First-principles data

Q: What does DFT-r2SCAN give for As2 Rb5 Sb2 (1 0 0) [C2/m, #12]?
A: The work function is 1.47 eV.

Task: estimate the r2SCAN+rVV10 with HSE06 band edges result for the As₂Te₃ (001) [C2/m]/HfO₂ (111) [Fm3̄m] interface.
Answer: valence offset (film less substrate) 3.07 eV and conduction offset (film less substrate) -1.69 eV